Computed values

In₂SeS in C2/m; r²SCAN+D3(BJ); cell volume 448.2 Å³; number of formula units Z 4; volume per atom 28.01 Å³
Cd₃Zn₃S₂Te₄ in Pm; r²SCAN; cell volume (Z = 1) 341.1 Å³
orthorhombic perovskite erbium aluminate; GGA-PBE; cell volume 205.8 Å³; number of formula units Z 4; volume per atom 10.29 Å³
HfIr in Cmcm; r²SCAN; cell volume (8 atoms) 141.5 Å³
PtIr₃SiGe₃ in Pm; SevenNet-l3i5 (machine-learned potential); cell volume (8 atoms) 126.6 Å³; volume per atom 15.83 Å³
InAlAsSb in P21/m; GGA-PBEsol; cell volume 187.7 Å³; number of formula units Z 2; volume per atom 23.47 Å³
Ta₂BeSi₂ in P4/mbm; r²SCAN; cell volume 142.8 Å³; number of formula units Z 2
Ga2AlAs3 in Cm; MACE-MPA-0 (machine-learned potential); cell volume 567.7 Å³; number of formula units Z 4